{"formula": "B2 Hf1 Mg1 O6", "sg": "#148", "xc": "r²SCAN", "enthalpy of formation [eV per atom]": -3.07}
{"formula": "In1 O8 P2 Sr1", "sg": "#12", "xc": "r²SCAN", "enthalpy of formation [eV per atom]": -2.41}